Calculated properties

When C$_6$H$_4$Cl$_3$CsN$_2$O$_3$ (P2$_1$/m, #11) is calculated with r2SCAN + spin-orbit coupling, the valence-band spin splitting is 0.00 meV, the valence-band spin-splitting coefficient α is 0.00 eV Å, the spin-splitting energy ΔE (CB) is 0.00 meV and the spin-splitting coefficient α$_{CB}$ is 0.00 eV Å.

We ran a learned potential on amorphous germanium-selenium-sulfur (15 at.% Ge, 63.8 at.% Se and 21.2 at.% S) and found that its mass density ρ$_m$ is 3.598 g/cm^3, its number density is 31.837 atoms/nm³ and its average coordination number is 2.303.

We ran HSE06 + spin-orbit coupling on hole-type charge carriers in alpha-anhydrous magnesium sulfate and found that its maximum power factor per unit relaxation time (PF/τ) at 300 K is 20 ×10¹⁰ W/(m K² s), its maximum power factor per unit relaxation time (PF/τ) at 600 K is 38 ×10¹⁰ W/(m K² s) and its maximum power factor per unit relaxation time (PF/τ) at 900 K is 46 ×10¹⁰ W/(m K² s).

We ran r2SCAN+U+rVV10 on Co(PF$_6$)$_2$ (P$\bar{1}$, #2) and found that its bulk elastic modulus is 30 GPa.

When Sm substituting for W in W$_3$Se$_4$S$_2$ (P$\bar{6}$m2, #187) (Wyckoff site 1a, x = 0, y = 0, z = 0) is calculated with r2SCAN+rVV10 with HSE06 band edges (remark: further charges may be stable; The perfect crystal gains by a distortion that a defect or a carrier set off in another calculation, so it is probably unstable at 0 K, and these numbers are for the undistorted form; 4f levels left out), the (-/0) CTL above the VBM is 0.11 eV and the (-/0) CTL below the CBM is 0.96 eV.

We ran r2SCAN+rVV10 on BaCaTe$_4$ (P4/nbm, #125) and found that its E_above_hull is 34 meV/atom, its cohesive energy is 3.74 eV atom⁻¹, its D$_{calc}$ is 5.50 g/cm^3 and its formation energy with SOC is -1.324 eV atom⁻¹.

When Li4RuH6 (R-3c) is calculated with r2SCAN+rVV10, the average volume per atom is 8.4 A^3/atom.

When Ba$_2$GaTaO$_6$ (R$\bar{3}$m, #166) is calculated with r2SCAN, the closest Ga–O contact distance is 1.93 Å, the closest Ta–O contact distance is 1.98 Å and the closest Ba–O contact distance is 2.73 Å.

We ran r2SCAN on Ga$_4$SbAsBi$_2$ (I$\bar{4}$, #82) and found that its E$_f$ is -0.16 eV atom⁻¹.

We ran r2SCAN on Fe14CoSi (Cmmm) and found that its total magnetic moment per atom is 2.38 μB per atom.

When the (11$\bar{2}$0) facet of Ba$_6$IrPt (R$\bar{3}$, #148) (7.6 Å slab) is calculated with r2SCAN+SOC, the workfunction is 2.18 eV.

When Li$_2$In$_5$ (P4/mbm, #127) is calculated with r2SCAN, the EFG tensor eigenvalue V$_{zz}$ for Li is -0.01 ×10²¹ V/m².